compound, symmetry, method, result
Au4Ag4Cu, "I4/mmm, tetragonal", r²SCAN, permittivity at 633 nm (ε1) -14; permittivity at 633 nm (ε2) 2.6
Ti3SbS8, R-3m, r2SCAN+rVV10, permittivity at 633 nm (ε1) 4.5; permittivity at 633 nm (ε2) 8.9
V4Cu3YO12, "C2/m, monoclinic", r2SCAN+U, permittivity at 633 nm (ε1) 4.7; permittivity at 633 nm (ε2) 3.8
Ga3RuY2, "P6_3/mmc, hexagonal", r²SCAN, permittivity at 633 nm (ε1) 3.1; permittivity at 633 nm (ε2) 20
Nb8Ta3, "C2/m, monoclinic", r²SCAN, permittivity at 633 nm (ε1) -2.3; permittivity at 633 nm (ε2) 14
GaMoMn2, "P4/mmm, tetragonal", r²SCAN, permittivity at 633 nm (ε1) 13; permittivity at 633 nm (ε2) 17
Cr2SiB2, Cmmm, r²SCAN, permittivity at 633 nm (ε1) 13; permittivity at 633 nm (ε2) 33
PbPu3H, "Pm-3m, cubic", r²SCAN, permittivity at 633 nm (ε1) 3.3; permittivity at 633 nm (ε2) 24
Pt3InO6, Cmmm, r²SCAN, permittivity at 633 nm (ε1) 10; permittivity at 633 nm (ε2) 4.8
Rh5Zr4Mg, "P4/mmm, tetragonal", r²SCAN, permittivity at 633 nm (ε1) -2.1; permittivity at 633 nm (ε2) 13
Au4CuHf, "C2/m, monoclinic", r²SCAN, permittivity at 633 nm (ε1) 3.6; permittivity at 633 nm (ε2) 12
Zn2AuCu6, "C2/m, monoclinic", r²SCAN, permittivity at 633 nm (ε1) -14; permittivity at 633 nm (ε2) 2.7
Sc2CO, Pmmn, r²SCAN, permittivity at 633 nm (ε1) 7.8; permittivity at 633 nm (ε2) 8.3
Zr3AlN2, "P6_3/mmc, hexagonal", r²SCAN, permittivity at 633 nm (ε1) -7.0; permittivity at 633 nm (ε2) 33
HfNb2Mo, P4/mmm, r²SCAN, permittivity at 633 nm (ε1) -2.8; permittivity at 633 nm (ε2) 28
Al2Ca5, "Ibam, orthorhombic", r²SCAN, permittivity at 633 nm (ε1) -6.6; permittivity at 633 nm (ε2) 14
ScCs2Te3, "Cmcm, orthorhombic", r2SCAN+rVV10, permittivity at 633 nm (ε1) 4.2; permittivity at 633 nm (ε2) 0.87
Sn4Ag4Pr3, "Immm, orthorhombic", r²SCAN, permittivity at 633 nm (ε1) 7.0; permittivity at 633 nm (ε2) 18
Sn3P4, "C2/m, monoclinic", r²SCAN, permittivity at 633 nm (ε1) 9.5; permittivity at 633 nm (ε2) 21
Sc4In, I4/m, r²SCAN, permittivity at 633 nm (ε1) -3.9; permittivity at 633 nm (ε2) 20
RuNdSi2, "P2_1/m, monoclinic", r²SCAN, permittivity at 633 nm (ε1) 6.4; permittivity at 633 nm (ε2) 14
Zn2SrGe2, "C2/m, monoclinic", r²SCAN, permittivity at 633 nm (ε1) 6.8; permittivity at 633 nm (ε2) 28
MoWTa3, "C2/m, monoclinic", r²SCAN, permittivity at 633 nm (ε2) 22
Al2Mn2YC, "P4/mmm, tetragonal", r²SCAN, permittivity at 633 nm (ε1) -2.0; permittivity at 633 nm (ε2) 19
Sn2AgCa, "Cmcm, orthorhombic", r²SCAN, permittivity at 633 nm (ε1) -0.35; permittivity at 633 nm (ε2) 19
La4Ir3Ga16, P4/mmm, r²SCAN, permittivity at 633 nm (ε1) 0.41; permittivity at 633 nm (ε2) 27
Al3Rh2Y2, "C2/m, monoclinic", r²SCAN, permittivity at 633 nm (ε1) -3.9; permittivity at 633 nm (ε2) 14
Sr3Zn2Ge4, C2/m, r²SCAN, permittivity at 633 nm (ε1) 12; permittivity at 633 nm (ε2) 14
Zn4Pt5Zr, "P4/mmm, tetragonal", r²SCAN, permittivity at 633 nm (ε1) -9.9; permittivity at 633 nm (ε2) 19
Ir5Rh4, "I4/mmm, tetragonal", r²SCAN, permittivity at 633 nm (ε1) -31; permittivity at 633 nm (ε2) 40
Zr3Mg, "P4/mmm, tetragonal", r²SCAN, permittivity at 633 nm (ε1) -6.3; permittivity at 633 nm (ε2) 22
SnAuAg4, "Amm2, orthorhombic", r²SCAN, permittivity at 633 nm (ε1) -19; permittivity at 633 nm (ε2) 13